Calculations on Co<sub>2</sub>NiSi<sub>6</sub> (P-3m1, #164) with SevenNet-0 (machine-learned potential) yield a unit cell volume of 117.1 Å³, a number of atoms in the cell of 9 and a volume per atom of 13.01 Å³. With PBEsol, we obtain for Na<sub>2</sub>TiCl<sub>6</sub> (P-3m1, #164) (remark: doubtful: two programs disagree under PBEsol) a unit cell volume of 231.2 Å³ and a number of atoms in the cell of 9. Calculations on Cr<sub>2</sub>AuSe<sub>4</sub> (Fd-3m, #227) with N12 yield a unit-cell volume (Z = 8) of 1142 Å³. With EAM (force field), we obtain for Ag9Cu (C2/m) a unit cell volume (20 atoms) of 331.7 Å³. Calculations on BaRuO<sub>4</sub> (I4<sub>1</sub>/amd, #141) with PBEsol yield a conventional cell volume (Z = 4) of 442.4 Å³. With HSE06, we obtain for PON (Pna2<sub>1</sub>, #33) a unit cell volume of 347.0 Å³ and a number of atoms in the cell of 24. Calculations on W<sub>4</sub>MoC<sub>5</sub> (P-6m2, #187) with r²SCAN yield a unit cell volume of 104.0 Å³ and a number of formula units Z of 1. Calculations on Ba10Mg2Al2OsTa2W3O30 (Immm) with r2SCAN+U yield a unit cell volume (100 atoms) of 1306 Å³. With PET-MAD-S 1.6 (machine-learned potential), we obtain for Y<sub>3</sub>Ag<sub>2</sub>AuCu<sub>3</sub>In<sub>3</sub> (Imm2, #44) a unit cell volume (Z = 2) of 473.2 Å³ and a volume per atom of 19.71 Å³. Calculations on RaSn<sub>12</sub>Te<sub>13</sub> (R-3, #148) with r2SCAN+rVV10 yield a volume of the conventional unit cell (hexagonal axes, Z = 3) of 2571 Å³. Calculations on antiperovskite Lu<sub>3</sub>InN with PBE yield a cell volume (5 atoms) of 102.8 Å³. With r2SCAN+rVV10, we obtain for RaTiO<sub>3</sub> (P4mm, #99) a unit cell volume (Z = 1) of 68.10 Å³.